ordered CaGa$_{1.5}$Al$_{2.5}$ (#72) | r²SCAN | density: 3.48 g/cm³
Sc7Si2Te2 (Imm2) | r²SCAN | density: 4.26 g/cm³
La8YCu7O24 (Pm-3m) | r2SCAN+U | density: 7.10 g/cm³ | energy above competing phases: 104 meV/atom | states at Fermi level: 0.06 per eV per atom
CsBiO (P-3m1) | optB86b-vdW | density: 6.02 g/cm³ | energy above competing phases: 189 meV/atom | states at Fermi level: 0.04 per eV per atom